Compound & Space group & Case & Functional & Result & measured \\
\hline
RhSc2Si2 & P4/mbm, #127 & - & r2SCAN, harmonic, at constant volume & harmonic vibrational heat capacity at 298 K calculated with r2SCAN 110.0 J/(mol K) & - \\
CdKLiS2 & R3m, #160 & - & a learned potential, harmonic, at constant volume, on a structure that the potential relaxed and DFT didn't & MLIP harmonic CV(298 K) 114.0 J/(mol K) & - \\
B1 FRb & - & - & DFT (PBE) & orientation-averaged linear thermal expansion coefficient αL(300 K) 39.17 10⁻⁶/K; average Grüneisen parameter at 300 K 1.715; Cp(300 K) 51.26 J/(mol K); 298.15 K entropy 83.82 J/(mol K) & linear thermal expansion coefficient 34 10⁻⁶/K (NaCl structure, 298 K, dilatometer), Grüneisen parameter 1.4 (NaCl structure, from thermal data), heat capacity 50.5 J/(mol K) (B1, 298.15 K), standard entropy 72.8 J/(mol K) (298.15 K) \\
CoF4Li & Cmmm, #65 & - & PET-OMat, quasi-harmonic to first order, at constant pressure, on a structure that the potential relaxed and DFT didn't & constant-pressure heat capacity at 300 K from a machine-learning potential 132.6 J/(mol K) & - \\
fcc HNi & - & - & DFT (PBE) & orientation-averaged linear thermal expansion coefficient αL(300 K) 18.55 10⁻⁶/K; average Grüneisen parameter at 300 K 2.441; Cp(300 K) 36.76 J/(mol K); 298.15 K entropy 35.86 J/(mol K) & - \\
wurtzite InN & - & at 3 GPa & DFT (PBEsol) & 298.15 K entropy 45.40 J/(mol K) & InN (hexagonal, P63mc) at ambient pressure: standard entropy 43.5 J/(mol K) (298 K) \\
Li2GeWO6 & R3 & - & a learned potential, harmonic, on a structure that the potential relaxed and DFT didn't & ω_upper/ω_lower of the lowest phonon gap (MLIP, 1 if none) 1.06; MLIP zero-point energy E_ZPE 76.5 meV/atom; vibrational entropy at 298 K from a machine-learning potential 156 J/(mol K) & - \\
NiCoO2 & R-3m & - & harmonic phonons (r2SCAN+U, with PBEsol+U's Born charges) & ratio of upper to lower edge of the lowest phonon band gap (r2SCAN+U, 1 if no gap) 1; zero-point energy (r2SCAN+U) 57.9 meV/atom; S_vib (298 K, r2SCAN+U) 78.0 J/(mol K); phonon heat capacity at 298 K in the harmonic approximation (r2SCAN+U) 81.6 J/(mol K) & - \\